| crystal | functional | VBM of GaAs relative to BiGaO₃ [eV] | CBM of GaAs relative to BiGaO₃ [eV] |
|---|---|---|---|
| pyroxene-type BiGaO₃(001) covered by cubic GaAs(110) | r2SCAN+rVV10 with HSE06 band edges | 2.29 | 0.658 |